| crystal | symmetry | theory | perceptual lightness L* | a* coordinate in CIELAB color space | b* | chroma C* |
|---|---|---|---|---|---|---|
| intermetallic Cu2NiAl | Pmmn, #59 | DFT-r2SCAN | 82 | 2 | 6 | 6 |